Calculated properties

According to PET-OMat, harmonic, on a structure that the potential relaxed and DFT didn't, hexagonal TaCo2As3 (space group P-6m2, hexagonal) has an upper-to-lower edge frequency ratio of the lowest phonon band gap (machine-learning potential, 1 if no gap) of 1, a vibrational zero-point energy calculated with a machine learning force field of 30.2 meV per atom and a MLIP vibrational entropy S_vib at 298 K of 204.0 J/(mol K).
According to PET-OMat, harmonic, on a structure that the potential relaxed and DFT didn't, orthorhombic Y2Ni2O5 (space group Pmc2_1, orthorhombic) has an upper-to-lower edge frequency ratio of the lowest phonon band gap (machine-learning potential, 1 if no gap) of 1, a vibrational zero-point energy calculated with a machine learning force field of 55.0 meV per atom and a MLIP vibrational entropy S_vib at 298 K of 194.4 J/(mol K).
At the PET-MAD, harmonic, on a structure that the potential relaxed and DFT didn't level, rhombohedral CuZr2N3 (space group R-3m, rhombohedral) shows an upper-to-lower edge frequency ratio of the lowest phonon band gap (machine-learning potential, 1 if no gap) of 1.03, a vibrational zero-point energy calculated with a machine learning force field of 65.6 meV per atom and a MLIP vibrational entropy S_vib at 298 K of 125.4 J/(mol K).
At the a learned potential, harmonic, on a structure that the potential relaxed and DFT didn't level, orthorhombic Mo2RuAl4B2 (space group Pmmn, orthorhombic) shows an upper-to-lower edge frequency ratio of the lowest phonon band gap (machine-learning potential, 1 if no gap) of 1, a vibrational zero-point energy calculated with a machine learning force field of 62.3 meV per atom and a MLIP vibrational entropy S_vib at 298 K of 167.4 J/(mol K).